Computed values

* bcc titanium: PBE unit cell volume 34.49 Å³, number of atoms in the cell 2